r2SCAN+rVV10 gives Ba3Sr3Sb2As4 [#189] an energy above hull of 14 meV/atom, a cohesive energy of 3.79 eV/atom, a density of 4.77 g/cm³ and a formation energy with spin-orbit coupling of -1.263 eV/atom.
r2SCAN+rVV10 gives KBiCdBr6 [#163] an energy above hull of 23 meV/atom, a cohesive energy of 2.67 eV/atom, a density of 4.44 g/cm³ and a formation energy with spin-orbit coupling of -1.106 eV/atom.
r2SCAN+U gives MoP2O7 [#5] an energy above hull of 20 meV/atom and a density of 3.71 g/cm³.
r2SCAN+rVV10 gives Rb3P11 [#60] an energy above hull of 0.0 meV/atom, a cohesive energy of 3.34 eV/atom and a density of 2.46 g/cm³.
r2SCAN+rVV10 predicts that LiCa2LaSe4 [P2/m] has an energy above hull of 42 meV/atom, a cohesive energy of 4.77 eV/atom and a density of 4.33 g/cm³.
r2SCAN+rVV10 gives BiIn2GaS6 [#15] an energy above hull of 92 meV/atom, a cohesive energy of 3.56 eV/atom, a density of 4.66 g/cm³ and a formation energy with spin-orbit coupling of -0.590 eV/atom.
r2SCAN+U+rVV10 predicts that RbCrSnCl6 [#149] has an energy above hull of 72 meV/atom, a density of 2.82 g/cm³ and a formation energy with spin-orbit coupling of -1.475 eV/atom.
r2SCAN+U gives Tm3U2O10 [#12] (remark: 4f levels left out) an energy above hull of 5 meV/atom, a density of 10.41 g/cm³ and a net moment without 4f moments of 1 μB per formula unit.
r2SCAN+rVV10 predicts that CsNaPb2Cl6 [#146] has an energy above hull of 69 meV/atom, a cohesive energy of 3.33 eV/atom, a density of 4.06 g/cm³ and a formation energy with spin-orbit coupling of -1.667 eV/atom.
DFT-r2SCAN gives RbCN3O6 [#14] an energy above hull of 472 meV/atom, a cohesive energy of 4.02 eV/atom and a density of 2.66 g/cm³.
r2SCAN+U gives Cs2UF6 [#71] an energy above hull of 8 meV/atom and a density of 5.37 g/cm³.
r2SCAN+U+rVV10 predicts that CsCuFe2Cl8 [#12] has an energy above hull of 87 meV/atom and a density of 2.95 g/cm³.
r2SCAN+rVV10 gives Tl3GdP2S8 [#4] an energy above hull of 0.0 meV/atom, a cohesive energy of 3.91 eV/atom, a density of 5.16 g/cm³ and a formation energy with spin-orbit coupling of -0.803 eV/atom.
r2SCAN+rVV10 gives C5H5N3OS [P21/c] an energy above hull of 269 meV/atom, a cohesive energy of 4.78 eV/atom and a density of 1.58 g/cm³.
r2SCAN+U predicts that RaU(PO4)2 [#15] has an energy above hull of 0.0 meV/atom and a density of 6.62 g/cm³.
DFT-r2SCAN predicts that Ti2SnO6 [#162] has an energy above hull of 45 meV/atom, a cohesive energy of 6.09 eV/atom, a density of 5.33 g/cm³ and a formation energy with spin-orbit coupling of -2.793 eV/atom.
DFT-r2SCAN gives MnPt2Cu [P4/mmm] an energy above hull of 22 meV/atom, a cohesive energy of 5.09 eV/atom, a density of 15.03 g/cm³ and a formation energy with spin-orbit coupling of -0.450 eV/atom.
r2SCAN+rVV10 gives ordered Rb0.75K0.25I [#13] an energy above hull of 1 meV/atom, a cohesive energy of 2.86 eV/atom, a density of 3.53 g/cm³ and a formation energy with spin-orbit coupling of -1.691 eV/atom.
As measured, MgCO3 (R-3c) has a cohesive energy of 2725 kJ/mol (standard enthalpy of atomisation). As measured, MgCO3 (magnesite, R-3c) has a density of 3.01 g/cm³ (at STP). DFT-r2SCAN predicts that magnesium carbonate [#150] has an energy above hull of 28 meV/atom, a cohesive energy of 5.75 eV/atom and a density of 2.97 g/cm³.
DFT-r2SCAN predicts that CaHf4(PO4)6 [#148] has an energy above hull of 0.0 meV/atom, a cohesive energy of 6.37 eV/atom, a density of 4.35 g/cm³ and a formation energy with spin-orbit coupling of -3.048 eV/atom.
In the lab, GeTe (R3m) shows a cohesive energy of 589 kJ/mol (heats of formation) and a formation enthalpy of -7.8 kcal/mol (298 K). In the lab, GeTe (rhombohedral, low-temperature, R3m) shows a density of 6.2 g/cm³ (experimental density). r2SCAN+rVV10 gives germanium monotelluride [#62] an energy above hull of 57 meV/atom, a cohesive energy of 3.29 eV/atom, a density of 5.87 g/cm³ and a formation energy with spin-orbit coupling of -0.005 eV/atom.
Measurements on WSb2O6 (tungstibite, P21212) find a density of 6.9 g/cm³ (single crystal). DFT-r2SCAN gives WSb2O6 [#4] an energy above hull of 0.0 meV/atom, a cohesive energy of 5.18 eV/atom, a density of 6.77 g/cm³ and a formation energy with spin-orbit coupling of -1.815 eV/atom.
r2SCAN+rVV10 gives KSrPTe4 [#11] an energy above hull of 96 meV/atom, a cohesive energy of 3.14 eV/atom, a density of 4.38 g/cm³ and a formation energy with spin-orbit coupling of -0.795 eV/atom.
r2SCAN+rVV10 gives C28H24N4O14S6 [P-1] an energy above hull of 404 meV/atom, a cohesive energy of 4.79 eV/atom and a density of 1.77 g/cm³.
DFT-r2SCAN predicts that Ba3BiRu2O9 [#15] has an energy above hull of 6 meV/atom, a cohesive energy of 5.14 eV/atom, a density of 7.08 g/cm³ and a formation energy with spin-orbit coupling of -2.006 eV/atom.
r2SCAN+rVV10 predicts that C15H15NO4S [#2] has an energy above hull of 204 meV/atom, a cohesive energy of 4.96 eV/atom and a density of 1.49 g/cm³.
r2SCAN+rVV10 predicts that C9H12CuN4O6 [#2] has an energy above hull of 192 meV/atom, a cohesive energy of 4.76 eV/atom and a density of 1.86 g/cm³.
r2SCAN+U predicts that CoGa2TeO8 [#65] has an energy above hull of 73 meV/atom, a density of 6.27 g/cm³ and a formation energy with spin-orbit coupling of -1.505 eV/atom.
r2SCAN+U predicts that CoRh2GeO6 [R3] has an energy above hull of 31 meV/atom and a density of 7.04 g/cm³.
DFT-r2SCAN gives Na5Gd4Si4O16F [#82] an energy above hull of 0.0 meV/atom, a cohesive energy of 6.04 eV/atom and a density of 5.06 g/cm³.
r2SCAN+rVV10 gives Cs3AsBr6 [#14] an energy above hull of 70 meV/atom, a cohesive energy of 2.85 eV/atom and a density of 3.95 g/cm³.
r2SCAN+rVV10 predicts that PaSbSe4 [#12] has an energy above hull of 19 meV/atom, a cohesive energy of 4.38 eV/atom, a density of 6.22 g/cm³ and a formation energy with spin-orbit coupling of -0.983 eV/atom.